DFT results

BaSrAuAs (F-43m) by r²SCAN and r²SCAN+rVV10 → highest polar longitudinal frequency 156 cm-1